Computed values

* AgTiF₆ (silver titanium fluoride) (P1̄, no. 2): DFT (r2SCAN) mass per unit volume 4.04 g/cm³, signed distance to the hull of all other phases (positive above) -6 meV/atom, atomisation energy per atom 4.37 eV per atom
* HfSiO₄ (Cmmm, no. 65), (010) slab, film thickness 16.3 Å: MS2 surface ionisation energy 7.22 eV
* Co2GeSi (P21): DFT (r2SCAN) mass per unit volume 8.06 g/cm³, signed distance to the hull of all other phases (positive above) 70 meV/atom, atomisation energy per atom 4.72 eV per atom, DOS at EF 0.19 per eV per atom
* Ta₂O₃F₄ (P4/m, no. 83): hybrid DFT (HSE06) (remark: without LO-TO splitting) highest phonon wavenumber at q = 0 (without LO–TO splitting) 1026 cm^-1
* ScTiTaO₆ (scandium titanium tantalum oxide) (C2/m, no. 12): DFT-PBEsol mass per unit volume 6.05 g/cm³
* SrReN₃ (strontium rhenium nitride) (Cc, no. 9): BEEF-vdW atomic volume 20.6 Å^3/atom
* HfMoC (hafnium molybdenum carbide) (P3m1, no. 156): DFT (r2SCAN) (remark: doubtful) resistivity ρ at 300 K 134.3 μΩ·cm
* La3ThAs4 (Pm-3m): DFT-PBEsol electrical resistivity of a square nanowire 8 nm wide at 300 K 43.2 μΩ·cm
* BaS₂ (barium sulfide) (C2/c, no. 15): r2SCAN+rVV10 formation enthalpy -1.69 eV per atom
* Hf₂GeTeSe (R3m, no. 160): DFT (r2SCAN) smallest principal value of the phonon-limited resistivity tensor at 300 K 20.05 μΩ·cm, ratio of the resistivity along the least conductive direction to that along the most conductive 5.69, ρph(77 K) from Ziman's formula with r2SCAN 4.53 μΩ·cm, r2SCAN relative temperature coefficient of the electron-phonon resistivity, d(ln ρ)/dT, at 300 K 0.359 % per K, Drude momentum relaxation time at T = 300 K calculated with r²SCAN 15.9 fs, r2SCAN plasma frequency 3.34 eV
* ZrTiPb (I4/mmm): DFT (r2SCAN) site magnetic moment (max.) 0.92 μ_B, magnetization 0.00 T, absolute spin polarisation at the Fermi level 0.0 %, FM stabilisation energy against the most favourable competing order -3 meV per magnetic atom
* Si₃B₄O₁₂ (P4̄3m, no. 215): DFT-PBE mass per unit volume 1.50 g/cm³, signed distance to the hull of all other phases (positive above) 61 meV/atom, atomisation energy per atom 6.51 eV per atom